| compound | space group | functional | spin wave (SW) bandwidth W<sub>SW</sub> [meV] |
|---|---|---|---|
| Sr<sub>2</sub>NiCoO<sub>6</sub> | I4/mmm | DFT-r2SCAN | 105 |